First-principles data

r²SCAN gives Co6NbTe4 (P4/mmm, No. 123) a net moment per formula unit of 0.00 μB. HSE06 predicts that RbIn(SeO3)2 (P-3m1) has a total magnetic moment of 0.00 μB per formula unit. r²SCAN+rVV10 gives multilayer Ti2CO2 MXene a total moment μ_tot of 0.00 μB per formula unit. PBE0 predicts that Mo2O5 (C2/c, No. 15) has a net magnetisation per formula unit of 0.00 μB. r²SCAN+U predicts that Ni4O5 (C2/m, No. 12) (remark: the magnetic order is undecided) has a magnetic moment of 0.00 μB/formula unit. r²SCAN predicts that HfCoSn (P-62m) has a magnetic moment of 0.00 μB/formula unit. r²SCAN predicts that olivine-type Na2BeF4 has a magnetic moment of 0.00 μB/formula unit. r²SCAN predicts that Y3S7 (Im-3m, No. 229) has a magnetic moment per formula unit of 1.37 μB. r²SCAN+rVV10 gives Ba3NiO5 (I4/mcm, No. 140) (remark: the magnetic order is undecided) a total magnetic moment of 4.00 μB/formula unit. r²SCAN gives La6AuSn2 (P-62m, No. 189) a total magnetic moment of 3.12 μB per formula unit. r²SCAN predicts that V2MnAl (Immm) has a total magnetic moment of 0.00 μB per formula unit. r²SCAN predicts that DyNiCuSi2 (I-4m2, No. 119) (remark: 4f moments left out) has a total magnetic moment per formula unit of 0.00 μB. r²SCAN+rVV10 gives MgPd2Sb (Fm-3m) a magnetic moment of 0.00 μB/formula unit. r²SCAN+U+rVV10 predicts that Na3Mn2AuO6 (P-1) has a magnetic moment of 0.00 μB/formula unit. r²SCAN gives V2CN (R3m, No. 160) a total magnetic moment of 0.00 μB per formula unit. r²SCAN+rVV10 gives KTl2PdCl5 (Imm2) a net magnetisation per formula unit of 0.00 μB.